Computed values

[rev-vdW-DF2] As₂Ge₃Zn (No. 119): total spin moment = 0.00 μB per formula unit
[DFT-r2SCAN] BO₄V (No. 218): total spin moment = 0.00 μB per formula unit
[r2SCAN+D4] YOBr (yttrium oxide bromide) (No. 166): total spin moment = 0.00 μB per formula unit
[r2SCAN+rVV10] Br₂HK (No. 62): total spin moment = 0.00 μB per formula unit
[r2SCAN+rVV10] Se₄TeZn₅ (No. 82): total spin moment = 0.00 μB per formula unit
[DFT-r2SCAN] FeSb2 (Pnnm) (remark: other calculations of this phase find no net moment): total spin moment = 1.15 μB per formula unit
[DFT-r2SCAN] BaCoGe₂Ru (No. 119): total spin moment = 0.00 μB per formula unit
[DFT-HSE06] PuAsTe (P4/nmm) (remark: other calculations of this phase find no net moment): total spin moment = 4.87 μB per formula unit
[DFT-r2SCAN] Fe₂PW (No. 121): total spin moment = 4.89 μB per formula unit
[DFT-r2SCAN] BaMnF₄ (barium manganese tetrafluoride) (No. 36) (remark: not the ground state): total spin moment = 5.00 μB per formula unit
[DFT-r2SCAN] Ti5TaRh2 (I4/mmm): total spin moment = 0.00 μB per formula unit
[DFT-PBEsol] Mn2InSbO6 (R3) (remark: not the ground state): total spin moment = 9.93 μB per formula unit